Compound, Space group, Functional, Result
La2O2S (01-11) on top of Bi2Al4O9 (001), -, r²SCAN+rVV10 with HSE06 band edges, valence band offset (La2O2S relative to Bi2Al4O9) 0.47 eV; conduction band offset (La2O2S relative to Bi2Al4O9) 0.70 eV
Si3F10, Pm, HSE06 hybrid DFT, net spin moment 0.00 μ_B/atom